Calculations on ZnHg3S3Te (Pmn21) with r²SCAN+SOC yield a computed bandgap of 0.21 eV.
Calculations on SrCd2Sn2 (No. 139) (constrained to the SrCd2Ge2 lattice) with HSE06 yield a computed bandgap of 0.00 eV.
Calculations on Ba6Ag2As (No. 14) with r2SCAN yield a computed bandgap of 0.00 eV.
Calculations on H2HgNCl (No. 51) (uniaxially strained by +1% along [010], zero transverse strain) with DD-r²SCANH yield a computed bandgap of 4.99 eV.
With HSE06, we obtain for SrPtGe (No. 187) a computed bandgap of 0.00 eV.
Calculations on Ti3VCN (Imm2) with HISS yield a computed bandgap of 0.00 eV.
With HSE06, we obtain for RaCdSiTe4 (Ama2) a computed bandgap of 1.68 eV.
With TM, we obtain for NbCrTe5 (P21/m) a computed bandgap of 0.00 eV.
Calculations on SrCd2As2 (P-3m1) with HSE06 yield a computed bandgap of 0.87 eV.
Calculations on GeAlSbSe (P3m1) with TPSSh yield a computed bandgap of 1.27 eV.
With HSE06, we obtain for Rb3NpGe2O8 (No. 12) a computed bandgap of 3.23 eV.
With DD-RSH-CAM, we obtain for CdZn5S4Se2 (No. 156) (0.5 GPa) a computed bandgap of 3.14 eV.
With r2SCAN, we obtain for Al2WO6 (No. 162) (7.5 GPa) a computed bandgap of 2.89 eV.
Calculations on PbGe3Se4 (No. 6) with DD-r²SCANH with spin-orbit coupling yield a computed bandgap of 0.94 eV.
With r²SCAN+D3(BJ), we obtain for C26H26S2 (P-1) (at 2 GPa) a computed bandgap of 2.37 eV.
Calculations on the (010) ScZnSn surface (No. 62) (8.6 Å thick) with PBEsol yield a computed bandgap of 0.00 eV.
Calculations on Sc12Cu6In (No. 204) with r2SCAN yield a computed bandgap of 0.00 eV.
Calculations on HoSc15In16S48 (P1) with HSE06+D3 (remark: 4f levels left out) yield a computed bandgap of 2.62 eV.
Calculations on La2Sc2HfZrPt4 (No. 21) (strained +2.25% in shear between [100] and [001]) with r2SCAN yield a computed bandgap of 0.00 eV.
Calculations on Pt4FeZn3 (No. 139) with r2SCAN yield a computed bandgap of 0.00 eV.
Calculations on Cu3Se2 (No. 155) (4 GPa) with HISS yield a computed bandgap of 0.00 eV.
With r2SCAN, we obtain for ScCoZn3 (No. 2) a computed bandgap of 0.00 eV.
Calculations on B7NP6 (No. 119) (uniaxially strained by -3.6% along [001], zero transverse strain) with GFN1-xTB (tight binding) yield a computed bandgap of 1.98 eV.
With HSE06, we obtain for Ba2SrTeO6 (No. 12) a computed bandgap of 5.27 eV.